{"formula": "rock salt HgSe", "sg": "Fm-3m, #225", "xc": "sX-LDA", "remark": "doubtful: it includes the strain energy of another functional's geometry", "energy relative to the P63/mmc structure [meV/atom]": 18.58}